{"compound": "pyrite-type PdAs2(100) on tetragonal Cu2WS4(001)", "method": "r2SCAN+rVV10 with HSE06 band edges", "remark": "this method failed a lab check: a barrier's change between two metals on one substrate", "φBn [eV]": 0.87, "φBp [eV]": 1.43}
{"compound": "orthorhombic CSi6Sn3", "space_group": "Imm2, No. 44", "method": "PET-MAD-S 1.6 (machine-learned potential)", "bulk modulus [GPa]": 78}
{"compound": "orthorhombic Cl2LiO4Sb3", "space_group": "Amm2, No. 38", "method": "r2SCAN+D4", "average electron effective mass [m₀]": 0.57}
{"compound": "hexagonal B2Ni13Yb3", "space_group": "P6/mmm, No. 191", "method": "r²SCAN", "zz component of the B electric-field-gradient tensor in its principal axis system [×10²¹ V/m²]": -0.66, "η of the EFG at B": 0.00, "absolute value of eQV_zz/h at the boron nucleus [MHz]": 0.649, "maximum boron nuclear quadrupole resonance (NQR) frequency [MHz]": 0.325}
{"compound": "tetragonal AlFe2Pt", "space_group": "P4/mmm, No. 123", "method": "r2SCAN+SOC", "Pt orbital magnetic moment (spin quantization axis along [110]) [μ_B]": 0.043}
{"compound": "tetragonal Co2Cu2NiPt", "space_group": "P4/mmm, No. 123", "method": "PBEsol", "lowest optical phonon frequency at Γ (imaginary shown as negative) [cm⁻¹]": 88.59}
{"compound": "monoclinic C2CsO2", "space_group": "C2/m, No. 12", "method": "r²SCAN", "average electron effective mass [m₀]": 7.40}
{"compound": "hexagonal CrMnN2", "space_group": "P63/mmc, No. 194", "method": "r²SCAN", "optical absorption per unit volume of a small spherical particle in water between 400 and 700 nm [μm²/μm³]": 13, "optical absorption per unit volume of a small spherical particle in water between 700 and 1350 nm [μm²/μm³]": 5.3}
{"compound": "orthorhombic F8FeLi5", "space_group": "Cmmm, No. 65", "method": "r2SCAN+U shifted to the HSE06 gap", "energy at which direct absorption first reaches 1 per micrometre [eV]": 6.15, "computed blueshift of the absorption onset from the bandgap [eV]": 1.00, "energy at which direct absorption first reaches 10 per micrometre [eV]": 6.22, "direct optical absorption coefficient α at λ = 589 nm [per μm]": 0.00, "theoretical maximum power conversion efficiency of a 0.5 μm thick solar cell from direct absorption [%]": 0.0}
{"compound": "trigonal La2O3(0001)/cubic ZnS(111)B, coincidence cell 2", "method": "r2SCAN+rVV10 with HSE06 band edges", "Ev(La2O3) - Ev(ZnS) [eV]": -0.802, "Ec(La2O3) - Ec(ZnS) [eV]": 1.07}
{"compound": "amorphous Zr50N40W10", "method": "r²SCAN", "remark": "a learned potential made the glass; some cells are partly ordered; this method failed its lab check", "total thermal conductivity κ_tot at 100 K [W/m·K]": 1.20, "total thermal conductivity κ_tot at 150 K [W/m·K]": 1.70, "total thermal conductivity κ_tot at 200 K [W/m·K]": 2.16, "total thermal conductivity κ_tot at 250 K [W/m·K]": 2.60, "total thermal conductivity κ_tot at 400 K [W/m·K]": 3.92, "total thermal conductivity κ_tot at 500 K [W/m·K]": 4.82}
{"compound": "tetragonal BaMg4Sn3", "space_group": "P4/mmm, No. 123", "method": "r²SCAN", "colour parameter L*": 79, "CIELAB a* (+ red, − green)": -2, "colour coordinate b*": -5, "CIELAB chroma": 5}
{"compound": "tetragonal CaIr4Si3", "space_group": "P4/mmm, No. 123", "method": "r²SCAN", "bulk resistivity times mean free path along the axis where the product is largest [×10⁻¹⁶ Ω m²]": 14.5}
{"compound": "hexagonal Mn5Si3", "space_group": "P63/mcm", "method": "PBEsol+DMFT at 600 K with a fixed double counting", "smaller of the magnetic-ion shares of the valence and conduction band edge states in DMFT, taken as 0 when no gap exists or a wide band sets it [%]": 0.00}
{"compound": "Si2N2O", "space_group": "Cmc21", "system": "vacancy of O next to a vacancy of O", "method": "HSE06", "remark": "v_O–v_O(+4) may not be converged", "binding energy Eb for Fermi level at the valence band maximum (> 0 is attractive) [eV]": -1.82}
{"compound": "rhombohedral CoIrTi2", "space_group": "R-3m, No. 166", "method": "PBEsol+DMFT", "largest local d moment surviving at long times in the paramagnet [μ_B]": 0.849, "largest instantaneous d-shell moment m_inst [μ_B]": 1.600, "quasiparticle mass enhancement": 2.151}